Calculated properties

According to r2SCAN, K$_3$Cm(AsO$_4$)$_2$ (P2$_1$/m, no. 11) has a net magnetic moment of 0.00 μB per formula unit.
At the r2SCAN+SOC level, conduction electrons in ordered InAs$_{0.75}$P$_{0.25}$ (Pmm2, no. 25) (remark: The undoped crystal's own electrons and holes change the coefficient by 10 μV/K or more up to 10¹⁸ per cm³ at 900 K, and the second set's often at heavier doping and lower temperature too. Those values hang on the gap, and on giving electrons and holes the same relaxation time. r2SCAN usually makes a gap too narrow. HSE06 gives these bands a gap of 0.59 eV) shows a S (600 K, doping 1e+19 cm⁻³) of -69 μV K⁻¹.